First-principles data

Fe$_{3}$RuSc$_{2}$ (P6$_{3}$/mmc, #194) was studied in PBEsol, where its conventional cell volume equals 166.6 Å³ and its number of atoms in the cell equals 12.
orthorhombic Cu$_{2}$GeSe$_{3}$ (Imm2, #44) was studied in PET-OMat-S (machine-learned potential), where its conventional cell volume equals 267.8 Å³ and its number of atoms in the cell equals 12.
TiNbMoZn (P4mm) was studied in MS0, where its conventional cell volume equals 63.70 Å³, its number of atoms in the cell equals 4 and its volume per atom equals 15.93 Å³.
Cd4MgSe5 (I-4m2) was studied in PBEsol+D3(BJ), where its conventional cell volume equals 550.0 Å³ and its number of formula units Z equals 2.
AgBr$_{4}$Sb (P2/m, #10) was studied in r2SCAN+rVV10, where its conventional cell volume (Z = 1) equals 181.7 Å³.
Within r2SCAN, Hf2Ni (Fd-3m) is found to have a conventional cell volume of 1749 Å³ and a number of formula units Z of 32.
Within PBEsol, Hg$_{3}$Mg$_{2}$S$_{4}$Te (R3m, #160) is found to have a conventional cell volume (hexagonal axes, 30 atoms) of 784.9 Å³.
CsPuVCl6 (P312) was studied in r2SCAN+U+rVV10, where its conventional cell volume equals 304.3 Å³ and its number of formula units Z equals 1.